Computed values

r2SCAN shifted to the HSE06 gap gives FrCuZrS3 (space group No. 63) a computed absorption onset relative to the band gap of 0.05 eV, an energy at which direct absorption first reaches 10 per micrometre of 2.62 eV, a direct optical absorption coefficient α at λ = 589 nm of 2.3 per μm and a theoretical maximum power conversion efficiency of a 0.5 μm thick solar cell from direct absorption of 27.5 %.
r2SCAN shifted to the HSE06 gap predicts that KNaSeO3 (space group P-3m1) has a long-wavelength refractive index of 1.68, an ion-clamped dielectric constant of 2.83, an optical constant n at 589 nm of 1.71, a long-wavelength refractive-index anisotropy of 0.120, a birefringence at a wavelength of 589 nm of 0.130 and an Abbe number (νd) of 41.
r2SCAN+rVV10 gives gallium(III) telluride (space group No. 9) a formation energy per atom of -0.4 eV atom⁻¹. As measured, Ga2Te3 (α, F-43m) has a formation enthalpy of -239 kJ/mol, or -0.495 eV/atom.
DFT (r2SCAN) gives Ca3InAl (space group No. 63) a R at λ = 450 nm of 51 %, a R at λ = 550 nm of 58 %, a R at λ = 633 nm of 65 % and a R at λ = 650 nm of 65 %.